First-principles data

monoclinic barium disilicate, point defect K_{Ba}, 8f site at (0.16, 0.45, 0.44) / DD-RSH-CAM (remark: further charges may be stable) / ε(0/-) − Ev: 2.78 eV / Ec − ε(0/-): 6.34 eV
ordered Sr3Sb1.5P0.5 (P2_1/c, #14) / r²SCAN+rVV10 / elastic shear modulus: 13.9 GPa / Young's modulus (Y): 36.3 GPa / lateral contraction ratio ν: 0.31 / ρ_calc: 3.97 g/cm³ / bulk modulus B: 30.8 GPa / elastic anisotropy index Aᵁ: 0.57
Th2Ru2Tl (Cmmm) / r2SCAN / Drude plasma energy ħΩ_p: 4.41 eV / square root of the mean-square Fermi velocity: 5.12 ×10⁵ m/s / resistivity–mean free path product (ρλ): 13.6 ×10⁻¹⁶ Ω m² / lowest plasma frequency ωp: 2.84 eV / highest plasma frequency ωp in any direction: 5.41 eV / ρ0λ along the best axis: 9.53 ×10⁻¹⁶ Ω m²
La2NiPtC (P4/mmm, #123) / r2SCAN / average interband ε₂ between 800 and 2500 nm: 20
Ta5Tc3 (P4/mmm, #123) / r2SCAN / bare intraband plasma frequency ħω_p: 5.27 eV / smallest principal Drude plasma energy ħω_p: 4.18 eV / lowest plasmon energy ħω_pl: 15.35 eV / solar absorptance at zero transmittance: 42 % / visible light transmission (VLT) through a 10 nm film: 12 % / spectral extent of optical hyperbolicity: 0.00 eV
Y3Ga4 (Cmcm, #63) / r2SCAN / average interband ε₂ between 800 and 2500 nm: 42
ZrMnPd6 (P4/mmm, #123) / PET-OMat-S (machine-learned potential) / bulk modulus K: 145 GPa
C2/m ZnV2O6(10-1) covered by C2/m MgV2O6(10-1) / r²SCAN+rVV10 / ideal work of separation: 1.54 J m-2 / minimum atom–atom distance between film and substrate: 1.96 Å / interface dipole barrier: -0.477 eV
Y8CAs4S3 (R-3m, #166) / r2SCAN / orbital-resolved DOS at EF for Y 4d (eV⁻¹ per Y atom): 0.32 / orbital-resolved DOS at EF for C 2p (eV⁻¹ per C atom): 0.087 / orbital-resolved DOS at EF for As 4s (eV⁻¹ per As atom): 0.002 / orbital-resolved DOS at EF for As 4p (eV⁻¹ per As atom): 0.077 / orbital-resolved DOS at EF for S 3p (eV⁻¹ per S atom): 0.047
V5Zn (Cmmm, #65) / r2SCAN / formation energy from the elements: 0.0 eV per atom
CoMn(PO4)2 (P21/m), (010) surface, ending in 2 O over CoMnP2O4, from the bulk band edges / r²SCAN+U / surface ionization energy: 8.2 eV
HgBrF5 (C2/c) / r²SCAN+rVV10 shifted to the HSE06 gap / RI at 589 nm (vibration direction 30° from a): 1.62 / index of refraction for b-polarized light (589 nm): 1.96 / refractive index (589 nm, 34° from c): 2.08
Fe4AlSi3 (P4/mmm) / r2SCAN / polarization-dependent reflectance difference (633 nm): 0 points
HfSnS2 (R-3m, #166) / r2SCAN (remark: metallic, and in good metals electrons carry most of the heat) / Pugh ratio (K/G): 2.61 / speed of sound (longitudinal): 3.62 km/s / transverse speed of sound: 1.82 km/s / Debye velocity: 2.05 km/s / Debye characteristic temperature: 212 K / κ_min: 0.49 W/(m·K)
Cu7Zn2Ga2(010) surface (Imm2, #44), 5.4 Å thin film / PBEsol (remark: doubtful) / D(E) averaged from about 0.2 eV below to about 0.2 eV above EF: 0.420 states/eV per atom
CuNb13O33 (C2/m, #12) / r2SCAN / me*: 0.93 m₀